First-principles data

At the r²SCAN+rVV10 level, monoclinic Pb₂PuI₆ (C2/m, no. 12) shows an exfoliation energy of 11.2 meV/Å², an exfoliation energy of 68 meV/atom and a layer ionisation energy of 3.54 eV.